Calculated properties

## YScMg2 (P4/mmm)
r2SCAN results
volume-normalised absorption cross-section of a small spherical particle in water over 400–700 nm: 22 μm²/μm³
volume-normalised absorption cross-section of a small spherical particle in water over 700–1350 nm: 7.0 μm²/μm³

## In2Al3Sb5 (Imm2)
r2SCAN results
remark: without LO-TO splitting
highest optical phonon frequency at Γ: 311 cm-1

## C12H9Cl3N2Sn (P-1)
r2SCAN+rVV10 results
number of 2p electrons per nitrogen atom in filled states: 3.1
centroid of the occupied N 2p PDOS (E_VBM = 0): -4.81 eV
number of 1s electrons per hydrogen atom in filled states: 0.7
centroid of the occupied H 1s PDOS (E_VBM = 0): -5.52 eV
number of 5s electrons per tin atom in filled states: 1.1
centroid of the occupied Sn 5s PDOS (E_VBM = 0): -8.34 eV

## a-Mg0.5Zr0.5O0.91N0.39/GaN insulator-semiconductor interface
dielectric-dependent PBE0 results
remark: a learned potential made the glass
calculated band gap of the dielectric: 4.260 eV

## K3InF6 (Pn-3)
r2SCAN results
n-type DOS effective mass: 0.61 m_0
effective DOS Nc (T = 300 K): 1.2e+19 per cm³
gap to the next-higher conduction band: 1.26 eV
hole effective mass mh*: 8.2 m_0
hole density-of-states effective mass: 21 m_0
valence band effective density of states Nv at room temperature: 2.5e+21 per cm³

## BaTaF7 (Pa-3), molybdenum on the tantalum site
r2SCAN with HSE06 band edges results
remark: Its formation energy is below zero at every Fermi level, so either the crystal takes up this defect in bulk, or a competing phase that would limit it isn't listed
(0/+) thermodynamic transition level above the valence band edge: 4.08 eV
(0/+) thermodynamic transition level below the conduction band edge: 3.98 eV
(-/0) thermodynamic transition level above the valence band edge: 5.34 eV
(-/0) thermodynamic transition level below the conduction band edge: 2.72 eV

## Rb2Te3 (Pnma), As on Te's site, site 4c at 0.38 0.25 0.17, in the growth that favours it most
r2SCAN+rVV10 with HSE06 band edges results
formation energy at the VBM for charge state +1: 0.41 eV
formation energy at the VBM for charge state 0: 0.52 eV
formation energy at the VBM for charge state -1: 1.51 eV

## CoPtTe4 (C2/m)
r2SCAN+rVV10 results
absorptive part ε2 of the interband dielectric function averaged from 800 to 2500 nm: 26